First-principles data

| Formula | Space group | Method | Result |
|---|---|---|---|
| magnesium copper antimonide (MgCuSb) | P63/mmc | r2SCAN meta-GGA | energy above hull 186 meV/atom; cohesive energy 2.87 eV/atom; states at Fermi level 0.11 per eV per atom; unenhanced Sommerfeld coefficient 0.75 mJ/(mol K²); density 5.69 g/cm³; formation energy with spin-orbit coupling -0.150 eV/atom |
| CrRh7 intermetallic | Fm-3m | r2SCAN meta-GGA | energy above hull 0.0 meV/atom; cohesive energy 5.29 eV/atom; states at Fermi level 1.01 per eV per atom; unenhanced Sommerfeld coefficient 19.04 mJ/(mol K²); density 11.73 g/cm³ |
| AlAuCuMg3Y3 | P-6 | r2SCAN meta-GGA | energy above hull 9 meV/atom; cohesive energy 3.60 eV/atom; states at Fermi level 0.57 per eV per atom; unenhanced Sommerfeld coefficient 12.15 mJ/(mol K²); density 5.11 g/cm³; formation energy with spin-orbit coupling -0.452 eV/atom |
| Sc2Ni3Ru intermetallic | R-3m | r2SCAN meta-GGA | energy above hull 19 meV/atom; cohesive energy 5.17 eV/atom; states at Fermi level 0.87 per eV per atom; unenhanced Sommerfeld coefficient 12.24 mJ/(mol K²); density 7.22 g/cm³ |
| Sn2Ge4Te7 | R-3m | r2SCAN+rVV10 | energy above hull 27 meV/atom; cohesive energy 3.24 eV/atom; states at Fermi level 0.40 per eV per atom; unenhanced Sommerfeld coefficient 12.2 mJ/(mol K²); density 6.31 g/cm³; formation energy with spin-orbit coupling -0.106 eV/atom |
| MoPt2Zn intermetallic | P4/mmm | r2SCAN meta-GGA | energy above hull 24 meV/atom; cohesive energy 5.08 eV/atom; states at Fermi level 0.48 per eV per atom; unenhanced Sommerfeld coefficient 4.56 mJ/(mol K²); density 15.58 g/cm³; formation energy with spin-orbit coupling -0.448 eV/atom |
| chromium titanium vanadium telluride (CrTiVTe4) | Cm | r2SCAN meta-GGA | energy above hull 22 meV/atom; cohesive energy 3.77 eV/atom; states at Fermi level 0.25 per eV per atom; unenhanced Sommerfeld coefficient 4.13 mJ/(mol K²); density 6.19 g/cm³; formation energy with spin-orbit coupling -0.634 eV/atom |
| Os2Ce2Si2C | C2/m | r2SCAN meta-GGA | energy above hull 0.0 meV/atom; cohesive energy 6.61 eV/atom; states at Fermi level 0.41 per eV per atom; unenhanced Sommerfeld coefficient 6.79 mJ/(mol K²); density 9.57 g/cm³; formation energy with spin-orbit coupling -0.733 eV/atom |
| Sc2IrIn intermetallic | P4/mmm | r2SCAN meta-GGA | energy above hull 9 meV/atom; cohesive energy 5.23 eV/atom; states at Fermi level 0.51 per eV per atom; unenhanced Sommerfeld coefficient 4.80 mJ/(mol K²); density 8.42 g/cm³; formation energy with spin-orbit coupling -0.827 eV/atom |
| Ba2CaPd2 intermetallic | Immm | r2SCAN meta-GGA | energy above hull 73 meV/atom; cohesive energy 3.35 eV/atom; states at Fermi level 0.57 per eV per atom; unenhanced Sommerfeld coefficient 6.65 mJ/(mol K²); density 5.36 g/cm³ |
| Sr2Rh2ZnGa intermetallic | Ibam | r2SCAN meta-GGA | energy above hull 89 meV/atom; cohesive energy 3.60 eV/atom; states at Fermi level 0.35 per eV per atom; unenhanced Sommerfeld coefficient 4.98 mJ/(mol K²); density 6.29 g/cm³ |
| sodium copper titanium selenide (Na2Cu2TiSe4) | C2/m | r2SCAN meta-GGA | energy above hull 42 meV/atom; cohesive energy 3.71 eV/atom; states at Fermi level 0.11 per eV per atom; unenhanced Sommerfeld coefficient 2.34 mJ/(mol K²); density 4.97 g/cm³ |
| iron copper germanide (FeCuGe4) | I4/mcm | r2SCAN meta-GGA | energy above hull 195 meV/atom; cohesive energy 3.83 eV/atom; states at Fermi level 0.38 per eV per atom; unenhanced Sommerfeld coefficient 5.34 mJ/(mol K²); density 7.65 g/cm³ |
| BaTa2As2 | I4/mmm | r2SCAN meta-GGA | energy above hull 45 meV/atom; cohesive energy 5.52 eV/atom; states at Fermi level 0.42 per eV per atom; unenhanced Sommerfeld coefficient 4.95 mJ/(mol K²); density 9.22 g/cm³; formation energy with spin-orbit coupling -0.781 eV/atom |
| Co2NiSi2 | Pmma | r2SCAN meta-GGA | energy above hull 89 meV/atom; cohesive energy 5.05 eV/atom; states at Fermi level 0.43 per eV per atom; unenhanced Sommerfeld coefficient 5.00 mJ/(mol K²); density 6.84 g/cm³ |
| platinum indium bismuth phosphide (Pt7InBi2P2) | I4/mmm | r2SCAN meta-GGA | energy above hull 0.0 meV/atom; cohesive energy 4.96 eV/atom; states at Fermi level 0.25 per eV per atom; unenhanced Sommerfeld coefficient 7.1 mJ/(mol K²); density 14.16 g/cm³; formation energy with spin-orbit coupling -0.441 eV/atom |
| Mg3Ga7 intermetallic | C2/m | r2SCAN meta-GGA | energy above hull 87 meV/atom; cohesive energy 2.55 eV/atom; states at Fermi level 0.33 per eV per atom; unenhanced Sommerfeld coefficient 7.8 mJ/(mol K²); density 5.18 g/cm³ |
| lanthanum copper iodide (LaCuI) | P-3m1 | r2SCAN+rVV10 | energy above hull 33 meV/atom; cohesive energy 4.17 eV/atom; states at Fermi level 0.54 per eV per atom; unenhanced Sommerfeld coefficient 3.84 mJ/(mol K²); density 5.98 g/cm³; formation energy with spin-orbit coupling -0.894 eV/atom |
| calcium subnitride (Ca2N) | Fd-3m | r2SCAN meta-GGA | energy above hull 17 meV/atom; cohesive energy 3.87 eV/atom; states at Fermi level 0.06 per eV per atom; unenhanced Sommerfeld coefficient 0.42 mJ/(mol K²); density 2.26 g/cm³ |
| Hf3Ir6Si5 | Pmmn | r2SCAN meta-GGA | energy above hull 26 meV/atom; cohesive energy 7.07 eV/atom; states at Fermi level 0.25 per eV per atom; unenhanced Sommerfeld coefficient 8.1 mJ/(mol K²); density 14.34 g/cm³; formation energy with spin-orbit coupling -0.975 eV/atom |
| HoCoGa5 intermetallic | P4/mmm | r2SCAN meta-GGA | energy above hull 0.0 meV/atom; states at Fermi level 0.25 per eV per atom; unenhanced Sommerfeld coefficient 4.13 mJ/(mol K²); density 8.11 g/cm³ |
| Ti8MnAl2 intermetallic | Immm | r2SCAN meta-GGA | energy above hull 58 meV/atom; cohesive energy 4.54 eV/atom; states at Fermi level 0.68 per eV per atom; unenhanced Sommerfeld coefficient 17.6 mJ/(mol K²); density 4.52 g/cm³ |
| cerium yttrium nitride (Ce2YN3) | Immm | r2SCAN meta-GGA | energy above hull 19 meV/atom; cohesive energy 6.17 eV/atom; states at Fermi level 0.74 per eV per atom; unenhanced Sommerfeld coefficient 10.50 mJ/(mol K²); density 7.20 g/cm³ |
| Sr2MgGa4Ge3 | P-4m2 | r2SCAN meta-GGA | energy above hull 139 meV/atom; cohesive energy 3.16 eV/atom; states at Fermi level 0.42 per eV per atom; unenhanced Sommerfeld coefficient 10.0 mJ/(mol K²); density 5.16 g/cm³ |
| calcium nickel rhodium germanide (Ca2Ni2RhGe2) | Pmma | r2SCAN meta-GGA | energy above hull 39 meV/atom; cohesive energy 4.39 eV/atom; states at Fermi level 0.49 per eV per atom; unenhanced Sommerfeld coefficient 8.12 mJ/(mol K²); density 5.74 g/cm³ |
| MnCuLa2Sr2O8 | Pmmm | r2SCAN+U | energy above hull 59 meV/atom; states at Fermi level 0.06 per eV per atom; unenhanced Sommerfeld coefficient 2.0 mJ/(mol K²); density 6.27 g/cm³ |
| V3GeCN | P-3m1 | r2SCAN meta-GGA | energy above hull 74 meV/atom; cohesive energy 5.78 eV/atom; states at Fermi level 0.59 per eV per atom; unenhanced Sommerfeld coefficient 8.40 mJ/(mol K²); density 6.37 g/cm³ |
| yttrium manganese germanide (YMn3Ge2) | C2/m | r2SCAN meta-GGA | energy above hull 25 meV/atom; cohesive energy 4.06 eV/atom; states at Fermi level 0.68 per eV per atom; unenhanced Sommerfeld coefficient 9.60 mJ/(mol K²); density 6.33 g/cm³ |
| barium platinum telluride (BaPtTe) | P-6m2 | r2SCAN+rVV10 | energy above hull 123 meV/atom; cohesive energy 4.90 eV/atom; states at Fermi level 0.06 per eV per atom; unenhanced Sommerfeld coefficient 0.42 mJ/(mol K²); density 8.89 g/cm³; formation energy with spin-orbit coupling -1.244 eV/atom |
| Ca2Zn2In3 intermetallic | Cmcm | r2SCAN meta-GGA | energy above hull 115 meV/atom; cohesive energy 2.41 eV/atom; states at Fermi level 0.44 per eV per atom; unenhanced Sommerfeld coefficient 7.28 mJ/(mol K²); density 5.33 g/cm³ |
| PdTa2Se2S4 | C2/m | r2SCAN+rVV10 | energy above hull 21 meV/atom; cohesive energy 5.22 eV/atom; states at Fermi level 0.15 per eV per atom; unenhanced Sommerfeld coefficient 3.24 mJ/(mol K²); density 6.82 g/cm³; formation energy with spin-orbit coupling -0.901 eV/atom |
| ZrPt4Al3 intermetallic | R-3m | r2SCAN meta-GGA | energy above hull 87 meV/atom; cohesive energy 5.99 eV/atom; states at Fermi level 0.30 per eV per atom; unenhanced Sommerfeld coefficient 5.76 mJ/(mol K²); density 12.52 g/cm³; formation energy with spin-orbit coupling -1.063 eV/atom |